* half-Heusler HfCoSb in No. 216: PBE0 aggregate shear modulus 96.0 GPa, polycrystalline Young's modulus E 240 GPa, Poisson's ratio (polycrystalline average) 0.249, C11 313 GPa, C12 81.9 GPa, C13 81.9 GPa [experiment: Young's modulus 192 GPa (half-Heusler, polycrystal, PEM)]
* La6As3Te2Se in C2/m: r2SCAN+rVV10 real permittivity ε′ at 633 nm 6.5, ε_2 at 633 nm 1.4
* CuAu-ordered GaAs0.5P0.5 in No. 115: HSE06 with spin–orbit coupling σ_aa/τ at zero doping and T = 900 K 7.4e-05 ×10¹⁸ per Ω m s, undoped electrical conductivity over relaxation time along the c axis at 900 K 8.2e-05 ×10¹⁸ per Ω m s
* MgYPd in Pnma, (001) surface, 8.6 Å film: PET-MAD-S 1.6 (machine-learned potential) γ_surf 1.2 J m⁻²
* KNdSiS4 in No. 4: r²SCAN powder SHG coefficient 1.75 pm/V, largest second-harmonic generation d coefficient for all-parallel polarisations 2.77 pm/V, Miller's delta 0.045 pm/V
* AgScSnSe3 in No. 63: r²SCAN energy above the convex hull 50 meV atom⁻¹, energy of cohesion 3.92 eV per atom, mass density 5.60 g/cm^3, energy of formation including the spin-orbit interaction -0.956 eV per atom
* Pt5CdGe in P4/mmm: r²SCAN intensity reflection coefficient at 450 nm 61 %, intensity reflection coefficient at 550 nm 64 %, intensity reflection coefficient at 633 nm 62 %, intensity reflection coefficient at 650 nm 61 %
* Li6Nb2O7 in No. 2: derived from DFT (r2SCAN) starting DFT (r2SCAN) gap for G0W0 0.43 eV